## CuNiY5LaGe4 (P2/c), (010) surface
RPBE results
adsorption energy of whole N2 in RPBE: -1.33 eV